Calculated properties

According to r²SCAN, orthorhombic PZT 20/80 [Cmm2, no. 35] has a maximum longitudinal piezoelectric coefficient e33* of 4.22 C/m², a longitudinal piezoelectric d constant maximised over direction of 100 pC/N, a max. piezo charge constant d (shear mode) of 85.3 pC/N, a magnitude of dh of 62.7 pC/N, a longitudinal g_max of 237 mV m/N and a highest electromechanical coupling constant K² (thickness mode) of 49.2 %.
At the r2SCAN+U and HSE06 level, TbCrO4 [I4122] shows a maximum longitudinal piezoelectric coefficient e33* of 0.00 C/m², a longitudinal piezoelectric d constant maximised over direction of 0.0 pC/N, a max. piezo charge constant d (shear mode) of 2.8 pC/N, a magnitude of dh of 0.0 pC/N, a longitudinal g_max of 0.0 mV m/N and a highest electromechanical coupling constant K² (thickness mode) of 0.0 %.
According to r²SCAN, CsGa3 [I-4m2] has a maximum longitudinal piezoelectric coefficient e33* of 0.16 C/m², a longitudinal piezoelectric d constant maximised over direction of 2.5 pC/N, a max. piezo charge constant d (shear mode) of 6.6 pC/N, a magnitude of dh of 0.0 pC/N, a longitudinal g_max of 9.2 mV m/N and a highest electromechanical coupling constant K² (thickness mode) of 0.1 %.
At the r2SCAN+rVV10 and r2SCAN level, rhombohedral gallium(II) sulfide [R3m, no. 160] shows a maximum longitudinal piezoelectric coefficient e33* of 0.16 C/m², a longitudinal piezoelectric d constant maximised over direction of 1.9 pC/N, a max. piezo charge constant d (shear mode) of 3.6 pC/N, a magnitude of dh of 0.5 pC/N, a longitudinal g_max of 23.7 mV m/N and a highest electromechanical coupling constant K² (thickness mode) of 0.2 %.
At the r²SCAN level, tetragonal La5InS8 [I-4, no. 82] shows a maximum longitudinal piezoelectric coefficient e33* of 0.72 C/m², a longitudinal piezoelectric d constant maximised over direction of 14.0 pC/N, a max. piezo charge constant d (shear mode) of 28.1 pC/N, a magnitude of dh of 0.0 pC/N, a longitudinal g_max of 51.2 mV m/N and a highest electromechanical coupling constant K² (thickness mode) of 1.9 %.
According to r²SCAN, NaSm3SiS7 [P63] has a maximum longitudinal piezoelectric coefficient e33* of 1.15 C/m², a longitudinal piezoelectric d constant maximised over direction of 20.3 pC/N, a max. piezo charge constant d (shear mode) of 24.1 pC/N, a magnitude of dh of 1.4 pC/N, a longitudinal g_max of 108 mV m/N and a highest electromechanical coupling constant K² (thickness mode) of 7.2 %.
According to r²SCAN, tetragonal HfTi2Ni4Sb4 [I-42m, no. 121] has a maximum longitudinal piezoelectric coefficient e33* of 0.29 C/m², a longitudinal piezoelectric d constant maximised over direction of 2.1 pC/N, a max. piezo charge constant d (shear mode) of 3.9 pC/N, a magnitude of dh of 0.0 pC/N, a longitudinal g_max of 9.8 mV m/N and a highest electromechanical coupling constant K² (thickness mode) of 0.2 %.
At the r2SCAN+rVV10 and r2SCAN level, tetragonal CuInGeSe4 [I-4, no. 82] shows a maximum longitudinal piezoelectric coefficient e33* of 0.21 C/m², a longitudinal piezoelectric d constant maximised over direction of 4.3 pC/N, a max. piezo charge constant d (shear mode) of 13.5 pC/N, a magnitude of dh of 0.0 pC/N, a longitudinal g_max of 43.4 mV m/N and a highest electromechanical coupling constant K² (thickness mode) of 0.6 %.
At the r²SCAN level, orthorhombic KSr4(BO3)3 [Ama2, no. 40] shows a maximum longitudinal piezoelectric coefficient e33* of 0.15 C/m², a longitudinal piezoelectric d constant maximised over direction of 1.2 pC/N, a max. piezo charge constant d (shear mode) of 3.3 pC/N, a magnitude of dh of 0.4 pC/N, a longitudinal g_max of 15.5 mV m/N and a highest electromechanical coupling constant K² (thickness mode) of 0.2 %.
At the r2SCAN and HSE06 level, monoclinic ZnMnGa4S8 [C2, no. 5] shows a maximum longitudinal piezoelectric coefficient e33* of 0.14 C/m², a longitudinal piezoelectric d constant maximised over direction of 1.8 pC/N, a max. piezo charge constant d (shear mode) of 4.5 pC/N, a magnitude of dh of 0.0 pC/N, a longitudinal g_max of 24.7 mV m/N and a highest electromechanical coupling constant K² (thickness mode) of 0.3 %.
According to r²SCAN, orthorhombic BaSr3Si2 [Pmc21, no. 26] has a maximum longitudinal piezoelectric coefficient e33* of 0.29 C/m², a longitudinal piezoelectric d constant maximised over direction of 7.8 pC/N, a max. piezo charge constant d (shear mode) of 12.4 pC/N, a magnitude of dh of 2.1 pC/N, a longitudinal g_max of 29.2 mV m/N and a highest electromechanical coupling constant K² (thickness mode) of 0.5 %.
According to r²SCAN, tetragonal magnesium thiogallate [I-4, no. 82] has a maximum longitudinal piezoelectric coefficient e33* of 0.22 C/m², a longitudinal piezoelectric d constant maximised over direction of 3.5 pC/N, a max. piezo charge constant d (shear mode) of 9.8 pC/N, a magnitude of dh of 0.0 pC/N, a longitudinal g_max of 50.0 mV m/N and a highest electromechanical coupling constant K² (thickness mode) of 0.8 %.
At the r2SCAN+rVV10 and r2SCAN level, tetragonal MgGaAlTe4 [I-4, no. 82] shows a maximum longitudinal piezoelectric coefficient e33* of 0.11 C/m², a longitudinal piezoelectric d constant maximised over direction of 2.3 pC/N, a max. piezo charge constant d (shear mode) of 5.7 pC/N, a magnitude of dh of 0.0 pC/N, a longitudinal g_max of 27.5 mV m/N and a highest electromechanical coupling constant K² (thickness mode) of 0.2 %.
According to r²SCAN, hexagonal strontium hexaluminate [P63mc, no. 186] has a maximum longitudinal piezoelectric coefficient e33* of 1.07 C/m², a longitudinal piezoelectric d constant maximised over direction of 3.9 pC/N, a max. piezo charge constant d (shear mode) of 3.6 pC/N, a magnitude of dh of 2.5 pC/N, a longitudinal g_max of 34.5 mV m/N and a highest electromechanical coupling constant K² (thickness mode) of 3.3 %.